Simulation summary

Crystal & Symmetry & Case & Method & Remark & Result \\
\hline
Fe2Pt2O7 & Fd-3m & - & r2SCAN+U & - & nearest neighbours (Pt–O) 1.98 Å; nearest neighbours (Fe–O) 2.10 Å \\
MgGa2Se2S2 & R-3m & N on S's site, in the growth that favours it most & r2SCAN+rVV10 with HSE06 band edges & further charges may be stable & formation energy with Fermi level in mid gap 2.26 eV \\